Task: estimate the DFT-HSE06 result for BiK2CsO4 (No. 121) (at a pressure of 5 GPa).
Answer: calculated band-gap energy 3.5 eV

Task: estimate the DFT-r2SCAN result for InFeSc3 (No. 221).
Answer: formation enthalpy 0.0 eV/atom

Task: estimate the r²SCAN+rVV10 result for ordered Ba0.75Sr0.25Te (No. 65).
Answer: shear modulus of elasticity 19.5 GPa, elastic modulus (E) 49.0 GPa, Poisson's ratio 0.26, volumetric mass density 5.03 g/cm3, bulk modulus under hydrostatic loading 33.4 GPa and universal elastic anisotropy (AU) 1.4

Task: estimate the DFT-r2SCAN result for RhCdSi2 (No. 129).
Answer: density of electronic states g(E) within roughly 0.2 eV on either side of the Fermi level 0.282 states/eV per atom

Q: What does DFT-r2SCAN give for AgMg6Sc3 (No. 11)?
A: The mean Bader atomic volume of scandium is 19.1 Å³, the mean Bader atomic volume of magnesium is 20.7 Å³ and the mean Bader atomic volume of silver is 39.5 Å³.

Q: What does SCAN+rVV10 give for ordered In0.875Ga0.125Se0.5S0.5 (No. 156) (at a pressure of 0.5 GPa)?
A: The calculated minimum direct band gap is 0.897 eV.

Q: What does r²SCAN+rVV10 give for Cd3CuBr8 (No. 12)?
A: The calculated band-gap energy is 0.9 eV.

Q: What does DFT-PBEsol give for Al4Fe5Si(101) (No. 123) (11.0 Å thick film)?
A: The average distance from each atom to its closest neighbor is 2.411 angstrom, the film thickness t from the outermost nuclear positions is 10.52 angstrom and the shortest nearest-neighbor distance is 2.344 angstrom.

Q: What does DFT-r2SCAN give for NiYP (No. 187)?
A: The real part of the dielectric function at 633 nm is -1.3 and the ε2 at 633 nm is 11.

Q: What does DFT-r2SCAN give for Sr2LaOsO6 (P21/c)?
A: The calculated direct gap Eg^dir is 1.33 eV and the calculated Eg (with SOC) is 1.02 eV.

Task: estimate the DFT-r2SCAN result for Re2ScBa4O12 (No. 166).
Answer: dNN(Re–O) 1.83 angstrom, dNN(Sc–O) 2.12 angstrom and dNN(Ba–O) 2.79 angstrom

Q: What does DFT-r2SCAN give for GaCa (No. 63)?
A: The energy below which phonons contribute half of the electrical resistivity at 77 K is 6.5 meV.